DFT results

Q: What does r2SCAN shifted to the HSE06 gap give for cubic AlAsTe in P2_13, no. 198?
A: The direct absorption at 589 nm is 4.4 per μm and the efficiency of an ideal solar cell 0.5 μm thick by direct absorption is 8.8 %.